Computed values

crystal	symmetry	theory	result
trigonal Sn<sub>6</sub>O	No. 162	PBEsol	volume of the unit cell (7 atoms) 165.0 Å³; volume per atom 23.57 Å³
SrGdAgS3	C2/m	r2SCAN+rVV10	unit cell volume 565.7 Å³; number of atoms in the cell 24; volume per atom 23.57 Å³